Simulation summary

* tetragonal CaI4Li2 in P4_122, no. 91: diffusion Monte Carlo on cohesion (with LDA's fixed nodes, against r²SCAN) correction by diffusion Monte Carlo to the cohesive energy 0.07 eV per atom
* orthorhombic Be2MgSe3 in Cmc2_1, no. 36: diffusion Monte Carlo on cohesion (with LDA's fixed nodes, against r²SCAN) correction by diffusion Monte Carlo to the cohesive energy -0.08 eV per atom
* Si2O3Se in Ima2: diffusion Monte Carlo on cohesion (with LDA's fixed nodes, against r²SCAN) correction by diffusion Monte Carlo to the cohesive energy 0.04 eV per atom
* monoclinic Ba2I5Rb in P2_1/c, no. 14: diffusion Monte Carlo on cohesion (with LDA's fixed nodes, against r²SCAN) correction by diffusion Monte Carlo to the cohesive energy 0.10 eV per atom